Simulation summary

Ni3RuSi4Y2 (P-4m2, tetragonal) by r²SCAN -> PDOS(EF) of yttrium 4d orbitals per eV per atom of Y 0.49, PDOS(EF) of nickel 3d orbitals per eV per atom of Ni 0.23, PDOS(EF) of ruthenium 4d orbitals per eV per atom of Ru 0.44, PDOS(EF) of silicon 3p orbitals per eV per atom of Si 0.20
Ba2HfO4 (I4/mmm) by PBE0 -> electronic contribution to the dielectric constant 3.86, lowest optical phonon frequency at Γ 83 cm⁻¹, wavenumber of the highest vibrational mode at the Brillouin zone center with TO–LO splitting 645 cm⁻¹
CaO9Ru2Sr3 (P21/c, monoclinic) by r²SCAN -> TN 157 K, T_MFA 301 K, Weiss temperature θW -458 K, magnon bandwidth 50 meV, maximum magnon velocity 26 km/s
BCuIr (Fdd2, orthorhombic) by r²SCAN -> ε2^inter(3 eV) 15, ε2^inter(5 eV) 9.3